At the PBEsol on HSE06 bands with spin–orbit coupling level, holes in cubic Mg2GeO4 (magnesium orthogermanate) in Fd-3m, #227 shows a multivalley density of states effective mass (300 K) of 5.4 m_0, an effective density of states (300 K) of 32 ×10¹⁹ per cm³, a calculated Seebeck coefficient S at 300 K and 1 × 10¹⁸ cm⁻³ of 680 uV/K, a modeled maximum power factor at 300 K of 17 μW/(cm K²), an ε∞ of 3.10 and a static relative permittivity of 8.2.

According to PBEsol on HSE06 bands, electrons in 2H-gallium monosulfide has a multivalley density of states effective mass (300 K) of 2.6 m_0, an effective density of states (300 K) of 10 ×10¹⁹ per cm³, a calculated Seebeck coefficient S at 300 K and 1 × 10¹⁸ cm⁻³ of -550 uV/K, a modeled maximum power factor at 300 K of 16 μW/(cm K²), an ε∞ of 5.90 and a static relative permittivity of 8.2.

At the PBEsol on HSE06 bands level, electrons in c-boron nitride (remark: The power factor isn't converged with the carriers' mesh of wavevectors) shows a multivalley density of states effective mass (300 K) of 0.86 m_0, an effective density of states (300 K) of 2.0 ×10¹⁹ per cm³, a calculated Seebeck coefficient S at 300 K and 1 × 10¹⁸ cm⁻³ of -440 uV/K, a modeled maximum power factor at 300 K of 160 μW/(cm K²), an ε∞ of 4.20 and a static relative permittivity of 6.5.